GaMnPt₂ [Fm3̄m] was studied in PBE, where its cell volume (16 atoms) equals 241.0 Å³.
Within PBEsol, polar corundum FeGaO₃ (remark: not the ground state) is found to have a unit-cell volume (hexagonal axes, 30 atoms) of 299.3 Å³ and a volume per atom of 9.975 Å³.
Within r2SCAN, YCuSn [P63/mmc] is found to have a cell volume of 131.2 Å³ and a number of formula units Z of 2.
Within PET-OMat-S (machine-learned potential), zirconium germanate [I4₁/a] is found to have a unit-cell volume of 258.1 Å³ and a number of atoms in the cell of 24.
La4RhAg2In [R-3m] was studied in MACE-MPA-0 (machine-learned potential), where its volume of the conventional unit cell (hexagonal axes) equals 655.4 Å³ and its number of atoms in the cell equals 24.
Within r²SCAN+rVV10, Na4Mo3As3H [P63/m] is found to have a unit-cell volume of 427.5 Å³ and a number of atoms in the cell of 22.
Within PBEsol, Ta₃Si₄C₅Ge₂ [Cm] is found to have a cell volume V (Z = 2) of 343.8 Å³.
GaPt₂Ag [I4/mmm] was studied in mBEEF, where its cell volume V equals 119.5 Å³ and its number of formula units Z equals 2.
Within r2SCAN, HfV(PO4)3 [R-3] is found to have a conventional cell volume (hexagonal axes, Z = 6) of 1395 Å³.
Within PET-OMAD-S (machine-learned potential), Al₄BP₅ [I4̄m2] is found to have a cell volume V of 369.9 Å³ and a number of atoms in the cell of 20.
clinopyroxene manganese metagermanate was studied in r²SCAN+U, where its conventional cell volume (40 atoms) equals 477.6 Å³.
HfInN₂F [P6̄m2] was studied in PBE, where its unit cell volume (5 atoms) equals 71.66 Å³.